{"formula": "P42/mnm RuO2(101) on I41/a BaWO4(101)", "xc": "r2SCAN+rVV10 with HSE06 band edges", "remark": "this method failed a lab check: a barrier's change between two metals on one substrate", "electron injection barrier [eV]": 2.89, "hole injection barrier [eV]": 3.33}
{"formula": "BaSi on ZnO(10-10)", "xc": "r2SCAN with HSE06 band edges", "remark": "this method failed its lab check", "electron injection barrier [eV]": -0.05, "hole injection barrier [eV]": 2.55}
{"formula": "Rh2Si on Si(001), with segregated Ir", "xc": "r2SCAN with HSE06 band edges", "remark": "this method failed its lab check", "electron injection barrier [eV]": 0.72, "hole injection barrier [eV]": 0.40}
{"formula": "orthorhombic BiInO3 (100) contacted by tetragonal In (101)", "xc": "r2SCAN+rVV10 with HSE06 band edges", "remark": "this method failed a lab check: a barrier's change between two metals on one substrate", "electron injection barrier [eV]": 1.17, "hole injection barrier [eV]": 2.67}
{"formula": "tetragonal CuGaS2 (101) contacted by orthorhombic Pd2B (101)", "xc": "r2SCAN+rVV10 with HSE06 band edges", "remark": "this method failed a lab check: a barrier's change between two metals on one substrate", "electron injection barrier [eV]": 1.09, "hole injection barrier [eV]": 1.09}
{"formula": "tetragonal ZrO2 (101) contacted by cubic TbMg (110), coincidence cell 3", "xc": "r2SCAN+rVV10 with HSE06 band edges", "remark": "this method failed a lab check: a barrier's change between two metals on one substrate; 4f levels left out", "electron injection barrier [eV]": 0.897, "hole injection barrier [eV]": 4.80}
{"formula": "cubic BN (100) contacted by cubic VN (100)", "xc": "r2SCAN+rVV10 with HSE06 band edges", "remark": "this method failed a lab check: a barrier's change between two metals on one substrate", "electron injection barrier [eV]": 4.20, "hole injection barrier [eV]": 1.59}
{"formula": "monolayer α-In2Se3 (octahedral In down) on Ag(111)", "xc": "r2SCAN+rVV10 with HSE06 band edges", "remark": "this method failed a lab check: a barrier's change between two contacts, against spectra", "electron injection barrier [eV]": -0.519, "hole injection barrier [eV]": 2.06}